DFT results

r2SCAN meta-GGA gives orthorhombic Cu4Er3Ge4 [No. 71] a mean Er Bader volume of 15.5 Å^3, a mean Cu Bader volume of 14.3 Å^3 and a mean Ge Bader volume of 20.9 Å^3.